First-principles data

tetragonal C32H32ClN4O4Ru2 (I-4) by r2SCAN+rVV10 => magnitude of the Ru quadrupole coupling constant 159 MHz, max. NQR freq. (Ru) 47.3 MHz, principal EFG component Vzz at the O site 10.8 ×10²¹ V/m², O quadrupolar asymmetry parameter ηQ 0.54, magnitude of the O quadrupole coupling constant 6.68 MHz, max. NQR freq. (O) 1.91 MHz
orthorhombic cobalt distannide (Cmce) by DFT-r2SCAN (remark: metallic, and in good metals electrons carry most of the heat) => bulk/shear modulus ratio 1.26, longitudinal wave velocity 4.19 km/s, shear-wave speed cs 2.60 km/s, average elastic wave velocity vm 2.87 km/s, Debye temperature TD 321 K, theoretical minimum κL 0.74 W/mK
monoclinic AgAuTe2Se2 (P2/c) by r2SCAN+rVV10 => G-modulus 19.0 GPa, Young's modulus 49.3 GPa, negative ratio of transverse to axial strain 0.30, ρ_calc 7.71 g cm⁻³, bulk modulus B 38.2 GPa, universal elastic anisotropy index 1.0
BaPtIn2 (Cmcm) by PBEsol + spin-orbit coupling => intrinsic resistivity at 300 K 30.0 μΩ·cm
cubic LuAlH6 (Fm-3m) by DFT-PBEsol => Hill-averaged Poisson ratio 0.282, longitudinal wave velocity of the polycrystalline aggregate 4.981 km/s, vt (polycrystal) 2.744 km/s, Debye temperature (elastic) 385.6 K
rhombohedral Nb3Si(PO4)6 (R3) by r2SCAN shifted to the HSE06 gap => n(E ⊥ c) at 589 nm 1.67, refractive index at 589 nm for light polarized along c 1.35
BaGaAsO (P63mc) by DFT-r2SCAN => energy above the hull (EAH) 0.0 meV atom⁻¹, E_coh 4.41 eV/atom, ρ_calc 5.37 g cm⁻³
monoclinic SiPN3 (P2_1) by DFT-HSE06 => maximum directional lattice thermal conductivity κ_lat at room temperature (BTE with HSE06 force constants) 119.00 W/mK